Within DFT (PBEsol), Mg$_2$Ni [C2/m, No. 12] is found to have a cell volume (6 atoms) of 98.12 Å³.

Sr2MgUO6 [I4/m] was studied in DFT (PBE), where its cell volume equals 282.4 Å³ and its number of atoms in the cell equals 20.

Within r2SCAN meta-GGA, zinc monoarsenide [Pbca, No. 61] is found to have a unit-cell volume of 310.7 Å³, a number of atoms in the cell of 16 and a volume per atom of 19.42 Å³.

D03 LaMg$_3$ was studied in r2SCAN meta-GGA, where its volume of the conventional unit cell (16 atoms) equals 422.1 Å³.